{"compound": "CsY2InSe4", "space_group": "P-6m2", "method": "r2SCAN+rVV10", "conventional cell volume [Å³]": 239.4, "number of formula units Z": 1}
{"compound": "InGaSe2", "space_group": "P4/mmm", "method": "PBEsol", "conventional cell volume [Å³]": 89.95, "number of formula units Z": 1}
{"compound": "In4GeSb2S", "space_group": "I-42m", "method": "MS1", "conventional cell volume (16 atoms) [Å³]": 505.6}
{"compound": "FeIr2Al4", "space_group": "P42/mmc", "method": "MACE-MPA-0 (machine-learned potential)", "conventional cell volume (14 atoms) [Å³]": 202.4}
{"compound": "magnesium silicon diphosphide (MgSiP2)", "space_group": "Cm", "method": "r2SCAN", "conventional cell volume [Å³]": 335.3, "number of atoms in the cell": 16}
{"compound": "Hf2NbIn", "space_group": "Cmcm", "method": "r2SCAN+SOC", "conventional cell volume (16 atoms) [Å³]": 329.3}
{"compound": "TlInGeCl3I3", "space_group": "R3m", "method": "LDA", "conventional cell volume (hexagonal axes) [Å³]": 813.0, "number of atoms in the cell": 27}
{"compound": "ScGa4AlP6", "space_group": "P3m1", "method": "r2SCAN+SOC", "conventional cell volume (Z = 1) [Å³]": 254.4}
{"compound": "Mg2HfZr3In6", "space_group": "I4mm", "method": "HSE06", "conventional cell volume (24 atoms) [Å³]": 528.8}
{"compound": "In4Te2SeS", "space_group": "Pm", "method": "PBE+D3(BJ)", "conventional cell volume [Å³]": 252.6, "number of formula units Z": 1}
{"compound": "half-Heusler TaCoSn", "space_group": "F-43m", "method": "r2SCAN", "conventional cell volume [Å³]": 207.7, "number of atoms in the cell": 12}
{"compound": "Y4Te3Se2S2", "space_group": "C2/m", "method": "r2SCAN+rVV10", "conventional cell volume (22 atoms) [Å³]": 628.1, "volume per atom [Å³]": 28.55}